Ca2CeThN4 [P2/m]
functional: r2SCAN meta-GGA
average QTAIM charge of Ca: 1.47 e
average QTAIM charge of Ce: 1.98 e
average QTAIM charge of Th: 2.32 e
average QTAIM charge of N: -1.81 e

Zr5In4Al [P4/mmm]
functional: r2SCAN meta-GGA
average QTAIM charge of Zr: 0.85 e
average QTAIM charge of In: -0.85 e
average QTAIM charge of Al: -0.83 e